First-principles data

Au2CaScSi2 in #187 | r²SCAN | energy above the convex hull 11 meV atom⁻¹ | cohesive energy (E_coh) 4.48 eV per atom | DOS at the Fermi level 0.45 per eV per atom | unrenormalized Sommerfeld coefficient γ_0 6.36 mJ/(mol K²) | density ρ 7.69 g cm⁻³ | formation energy with SOC -0.792 eV per atom
Pd4Ag3Al in I4/mmm | r²SCAN | energy above the convex hull 37 meV atom⁻¹ | cohesive energy (E_coh) 3.90 eV per atom | DOS at the Fermi level 0.25 per eV per atom | unrenormalized Sommerfeld coefficient γ_0 4.72 mJ/(mol K²) | density ρ 10.36 g cm⁻³
AsCNbTi in #186 | r²SCAN | energy above the convex hull 0.0 meV atom⁻¹ | cohesive energy (E_coh) 6.32 eV per atom | DOS at the Fermi level 0.21 per eV per atom | unrenormalized Sommerfeld coefficient γ_0 1.96 mJ/(mol K²) | density ρ 6.86 g cm⁻³
In4As3S in I-42m | r²SCAN+rVV10 | energy above the convex hull 112 meV atom⁻¹ | cohesive energy (E_coh) 3.19 eV per atom | DOS at the Fermi level 0.25 per eV per atom | unrenormalized Sommerfeld coefficient γ_0 4.72 mJ/(mol K²) | density ρ 5.19 g cm⁻³
CrRhAl2 in Fm-3m | r²SCAN | energy above the convex hull 26 meV atom⁻¹ | cohesive energy (E_coh) 4.70 eV per atom | DOS at the Fermi level 0.32 per eV per atom | unrenormalized Sommerfeld coefficient γ_0 3.00 mJ/(mol K²) | density ρ 6.33 g cm⁻³
Ta6Mn5Ir in Immm | r²SCAN | energy above the convex hull 66 meV atom⁻¹ | cohesive energy (E_coh) 6.10 eV per atom | DOS at the Fermi level 0.36 per eV per atom | unrenormalized Sommerfeld coefficient γ_0 10.2 mJ/(mol K²) | density ρ 14.84 g cm⁻³ | formation energy with SOC -0.198 eV per atom
CaGe2Pt in #63 | r²SCAN | energy above the convex hull 0.0 meV atom⁻¹ | cohesive energy (E_coh) 4.67 eV per atom | DOS at the Fermi level 0.30 per eV per atom | unrenormalized Sommerfeld coefficient γ_0 2.80 mJ/(mol K²) | density ρ 8.02 g cm⁻³ | formation energy with SOC -0.781 eV per atom
ZrRhAl in P-62m | r²SCAN | energy above the convex hull 0.0 meV atom⁻¹ | cohesive energy (E_coh) 5.83 eV per atom | DOS at the Fermi level 0.56 per eV per atom | unrenormalized Sommerfeld coefficient γ_0 3.93 mJ/(mol K²) | density ρ 7.14 g cm⁻³
AgCuIr in #129 | r²SCAN | energy above the convex hull 77 meV atom⁻¹ | cohesive energy (E_coh) 4.55 eV per atom | DOS at the Fermi level 0.37 per eV per atom | unrenormalized Sommerfeld coefficient γ_0 2.64 mJ/(mol K²) | density ρ 14.04 g cm⁻³ | formation energy with SOC 0.074 eV per atom
CaRu2Zn3 in #191 | r²SCAN | energy above the convex hull 69 meV atom⁻¹ | cohesive energy (E_coh) 3.31 eV per atom | DOS at the Fermi level 0.35 per eV per atom | unrenormalized Sommerfeld coefficient γ_0 5.04 mJ/(mol K²) | density ρ 7.33 g cm⁻³
CaGa3Rh2 in #63 | r²SCAN | energy above the convex hull 0.0 meV atom⁻¹ | cohesive energy (E_coh) 4.31 eV per atom | DOS at the Fermi level 0.42 per eV per atom | unrenormalized Sommerfeld coefficient γ_0 5.94 mJ/(mol K²) | density ρ 7.07 g cm⁻³
AgNiPt2 in #160 | r²SCAN | energy above the convex hull 26 meV atom⁻¹ | cohesive energy (E_coh) 4.80 eV per atom | DOS at the Fermi level 0.69 per eV per atom | unrenormalized Sommerfeld coefficient γ_0 6.52 mJ/(mol K²) | density ρ 15.61 g cm⁻³ | formation energy with SOC -0.067 eV per atom